Computed values

| crystal | space group | theory | unit-cell volume (8 atoms) [Å³] |
|---|---|---|---|
| TiCo2Al5 | P2/m | rMS-RPBEl | 111.9 |